Computed values

Calculations on RuCu2Zn8 in C2/m with r2SCAN yield an elastic constant (C46) of 2.1 GPa.